DFT results

When Li2Ba2BiSb in Imma is calculated with HSE06, the longest Bi–X distance (X = first-shell neighbor) is 2.992 Å.